compound  space group  method  result
monoclinic As2 Dy1 K3 S8  C2/c  r2SCAN+rVV10  unit-cell volume 1490 Å³; number of formula units Z 4
triclinic As3 Cl4 Hg6 P1  P1  rev-vdW-DF2  unit-cell volume 400.6 Å³; number of formula units Z 1
trigonal Bi1 O6 P1 Sr1  P312  MACE-MPA-0 (machine-learned potential)  unit cell volume (Z = 1) 125.1 Å³
C14 TiCr$_{2}$  -  PBEsol, at 300 K with vibrations, on the crystal relaxed again in that  conventional cell volume 157.0 Å³; number of formula units Z 4
BiScTe3  R3m  HSE06+D3  unit cell volume (hexagonal axes, Z = 3) 447.9 Å³
Cr8Ni  C2/m  PBEsol  unit cell volume 200.0 Å³; number of formula units Z 2
hexagonal H3 O9 P3 Sc2  P6$_{3}$/m  PBE  conventional cell volume 493.2 Å³; number of atoms in the cell 34
CoNi2Cu  P2/m  EAM (force field)  volume of the unit cell (4 atoms) 44.67 Å³; volume per atom 11.17 Å³
triclinic C$_{10}$H$_{12}$CdN$_{4}$O$_{4}$  P-1  r2SCAN+rVV10  conventional cell volume (Z = 1) 313.4 Å³
orthorhombic rubidium potassium lead fluoride (RbKPb$_{2}$F$_{6}$)  Amm2  r2SCAN  volume of the conventional unit cell 413.2 Å³; number of formula units Z 2
rhombohedral tantalum indium carbide (Ta$_{2}$In$_{2}$C)  R-3m  r2SCAN+SOC  conventional cell volume (hexagonal axes) 261.4 Å³; number of formula units Z 3
NaHfF5  Pnma  r2SCAN  unit-cell volume (28 atoms) 396.8 Å³; volume per atom 14.17 Å³